Computed values

La2Cu3Zn2 (C2/m) by r²SCAN → real permittivity ε′ at 633 nm -8.6, optical dielectric constant (imaginary part, 633 nm) 15
YZrNi<sub>2</sub> (P2<sub>1</sub>/m) by r²SCAN → real permittivity ε′ at 633 nm 0.32, optical dielectric constant (imaginary part, 633 nm) 22
Nb<sub>2</sub>As (Pnma) by r²SCAN → real permittivity ε′ at 633 nm -1.7, optical dielectric constant (imaginary part, 633 nm) 23
La<sub>4</sub>NbN<sub>5</sub> (I4) by r²SCAN → real permittivity ε′ at 633 nm 3.2, optical dielectric constant (imaginary part, 633 nm) 2.0
Mo<sub>3</sub>Ni<sub>2</sub>Pt<sub>4</sub> (C2/m) by r²SCAN → real permittivity ε′ at 633 nm 3.8, optical dielectric constant (imaginary part, 633 nm) 43
La<sub>6</sub>ZnAl<sub>5</sub> (Cmmm) by r²SCAN → real permittivity ε′ at 633 nm -1.8, optical dielectric constant (imaginary part, 633 nm) 22
SrGa2Sn4 (Cmmm) by r²SCAN → real permittivity ε′ at 633 nm -13, optical dielectric constant (imaginary part, 633 nm) 30
La2MnGa6 (Fm-3m) by r²SCAN → real permittivity ε′ at 633 nm -1.7, optical dielectric constant (imaginary part, 633 nm) 22